Computed values

r²SCANh predicts that KLiZnCl4 (potassium lithium zinc chloride) (space group #23) has a cell volume (14 atoms) of 366.5 Å³.
DFT (LDA) predicts that LiK2AlCl6 (space group Fm-3m) has a cell volume (Z = 4) of 850.5 Å³ and a volume per atom of 21.26 Å³.
SevenNet-l3i5+D3(BJ) (machine-learned potential) gives Co4Si3Ge (space group #146) a cell volume (hexagonal axes, 24 atoms) of 261.8 Å³ and a volume per atom of 10.91 Å³.
r²SCAN+D3(BJ) predicts that Ti2W3C5 (titanium tungsten carbide) (space group #38) has a cell volume (20 atoms) of 208.7 Å³.
PET-MAD-S 1.6+D3(BJ) (machine-learned potential) gives HfTiS4 (space group I-4) a cell volume of 314.3 Å³ and a number of atoms in the cell of 12.
DFT (r2SCAN) gives the Ag-Sn compound Ag4Sn (space group #87) a cell volume of 184.8 Å³ and a number of atoms in the cell of 10.
PBE+U gives spinel manganous ferrite (space group #227) a cell volume of 641.8 Å³ and a number of formula units Z of 8.
DFT-PBEsol gives CsRbAgInI6 (space group F-43m) a cell volume of 1598 Å³ and a number of atoms in the cell of 40.
r²SCAN+rVV10 gives GePS (space group #52) a cell volume (24 atoms) of 538.8 Å³.
DFT (r2SCAN) gives ScWC (space group F-43m) a cell volume of 679.2 Å³ and a number of formula units Z of 16.
DFT-PBEsol predicts that pre-perovskite lead(II) titanate (space group #87) has a cell volume (Z = 8) of 578.9 Å³.
DFT-PBEsol gives HgBeGe2As4 (space group #1) a cell volume of 357.1 Å³, a number of formula units Z of 2 and a volume per atom of 22.32 Å³.